B2GeO8Sm2 (Pbcn, No. 60) by DFT (r2SCAN) -> static dielectric constant 11.8
La2SrZn (P4/mmm, No. 123) by DFT (r2SCAN) -> principal EFG component V_zz at the Sr site -2.27 ×10²¹ V/m², asymmetry parameter of the electric field gradient at Sr 0.00, Sr NQCC (absolute value) 16.7 MHz, highest Sr NQR frequency 2.79 MHz, principal EFG component V_zz at the La site 10.1 ×10²¹ V/m², asymmetry parameter of the electric field gradient at La 0.00
In2Si0.7Ge1.3O7 (C2/m, No. 12), configurationally random alloy by DFT (r2SCAN) -> volume 12.6 A^3/atom
Co4CuTa (F-43m, No. 216) by DFT (r2SCAN) -> ΔE_f 0.00 eV atom⁻¹
FeGa4NaO8 (Pm, No. 6) by r2SCAN+U -> total magnetic moment per atom 0.00 μB/atom
CsMgAuSe2 (Cmme) by hybrid DFT (HSE06) -> calculated minimum direct energy gap 3.095 eV
GeTeTh (I4/mmm, No. 139) by HSE06 with spin–orbit coupling -> Seebeck coefficient S_a of the undoped material at 600 K -16 μV/K, Seebeck coefficient S_a of the undoped material at 900 K -11 μV/K, intrinsic Seebeck coefficient along the c axis at 300 K 24 μV/K, intrinsic Seebeck coefficient along the c axis at 600 K 44 μV/K, intrinsic Seebeck coefficient along the c axis at 900 K 61 μV/K
Al2O7Sb2Sr (R32, No. 155) by r2SCAN with spin–orbit coupling -> spin-orbit-induced spin splitting in the valence band 0.00 meV, CB spin splitting 6 meV
InO12P3Zr2 (R-3c, No. 167) by DFT (r2SCAN) -> 1D u_rms(In) at 0 K 0.065 angstrom, 1D u_rms(Zr) at 0 K 0.034 angstrom, 1D u_rms(P) at 0 K 0.040 angstrom, 1D u_rms(O) at 0 K 0.065 angstrom
Ca2Ga5MgPd2 (P4/mbm, No. 127) by DFT (r2SCAN) -> colour parameter L* 85, colour parameter a* -2, CIELAB yellow-blue coordinate b* 3, C* value in CIELAB color space 3
CdMnTe2 (Cm, No. 8) by DFT (PBEsol) -> ΔE_f -0.14 eV atom⁻¹
Cl4CuIn3 (I-42m, No. 121) by DFT (PBEsol) -> ΔE_f -0.59 eV atom⁻¹